Simulation summary

PBEsol+DMFT predicts that Ti6ZnSn (space group P4/mmm, #123) has an electronic specific-heat coefficient γ of 27.128 mJ/(mol K²).
r²SCAN gives Sr2PdCu (space group P2_1/m, #11) an energy above the convex hull of 8 meV per atom, a cohesive energy Ec of 3.25 eV per atom, a density of states at the Fermi level of 0.45 per eV per atom, a bare Sommerfeld coefficient of 4.24 mJ/(mol K²) and a D_calc of 5.17 g/cm3.
r²SCAN gives Hf2AuSi2 (space group P4/mbm, #127) an energy above the convex hull of 57 meV per atom, a cohesive energy Ec of 5.75 eV per atom, a density of states at the Fermi level of 0.38 per eV per atom, a bare Sommerfeld coefficient of 4.50 mJ/(mol K²), a D_calc of 12.04 g/cm3 and a formation enthalpy with spin-orbit coupling of -0.666 eV per atom.
PBEsol+DMFT predicts that Ti5WMn4 (space group P4/mmm, #123) has an electronic specific-heat coefficient γ of 39.26 mJ/(mol K²).
r2SCAN+rVV10 predicts that amorphous Zn51Al35Ga7Mg7 oxide (remark: a learned potential made the glass) has a vibrational entropy (300 K) of 2.30 k_B per atom and a vibrational zero-point energy of 72.7 meV per atom.
r2SCAN+rVV10 gives Ba6PdP2N (space group P2_1/c, #14) an energy above the convex hull of 65 meV per atom, a cohesive energy Ec of 3.84 eV per atom, a density of states at the Fermi level of 0.09 per eV per atom, a bare Sommerfeld coefficient of 2.1 mJ/(mol K²) and a D_calc of 5.01 g/cm3.
PBEsol+DMFT gives TiB (space group Pnma) (+4.5% uniaxial strain along [100]) an electronic specific-heat coefficient γ of 2.676 mJ/(mol K²). In the lab, unstrained TiB (Pnma) shows a Sommerfeld coefficient of 2.96 mJ/(mol K²).
PBEsol+DMFT gives V3Mn2Fe (space group P4/mmm, #123) an electronic specific-heat coefficient γ of 20.742 mJ/(mol K²).
PBEsol+DMFT predicts that ZrTiMn2Co2 (space group Imm2, #44) has an electronic specific-heat coefficient γ of 33.978 mJ/(mol K²).
r²SCAN gives YPt3As (space group I4mm, #107) an energy above the convex hull of 68 meV per atom, a cohesive energy Ec of 5.72 eV per atom, a density of states at the Fermi level of 0.39 per eV per atom, a bare Sommerfeld coefficient of 4.65 mJ/(mol K²), a D_calc of 13.62 g/cm3 and a formation enthalpy with spin-orbit coupling of -0.889 eV per atom.
r²SCAN predicts that Ag2Au3Zn8 (space group C2/m, #12) has an energy above the convex hull of 80 meV per atom, a cohesive energy Ec of 2.22 eV per atom, a density of states at the Fermi level of 0.23 per eV per atom, a bare Sommerfeld coefficient of 7.0 mJ/(mol K²), a D_calc of 10.6 g/cm3 and a formation enthalpy with spin-orbit coupling of -0.085 eV per atom.
r²SCAN gives Mn3TiS6 (space group R3, #146) an energy above the convex hull of 61 meV per atom, a cohesive energy Ec of 4.28 eV per atom, a density of states at the Fermi level of 0.25 per eV per atom, a bare Sommerfeld coefficient of 5.9 mJ/(mol K²) and a D_calc of 3.67 g/cm3.